Computed values

formula  space group  method  formation energy relative to the convex hull [meV per atom]  mass density [g cm⁻³]
Br2CoH2  C2/m  r2SCAN+U+rVV10  11  3.56